We ran r²SCAN on Sc2CoRu (Fm-3m, #225) and found that its average QTAIM atomic volume of Sc is 10.4 Å3, its average QTAIM atomic volume of Co is 18.6 Å3 and its average QTAIM atomic volume of Ru is 24.7 Å3.

We ran SevenNet-l3i5 (machine-learned potential) on Mn2Pb3Se2Te3 (R3m) (remark: not the ground state) and found that its incompressibility is 41 GPa.

When NbCu2 (I4/mmm) is calculated with LDA+SOC, the near-Fermi-level density of states (DOS, window half-width ≈ 0.2 eV) is 0.712 states/eV per atom and the ⟨vF⟩ is 5.720 10⁵ m/s.

When ScFeBC (P4/nmm, #129) is calculated with r²SCAN, the plasma energy is 3.67 eV, the root mean square (RMS) electron velocity on the Fermi surface is 4.30 ×10⁵ m/s, the ρ0λ product is 16.6 ×10⁻¹⁶ Ω m², the minimum unscreened plasma frequency is 3.51 eV, the plasma frequency along the direction where it is highest is 3.75 eV and the ρ0λ along the best axis is 15.2 ×10⁻¹⁶ Ω m².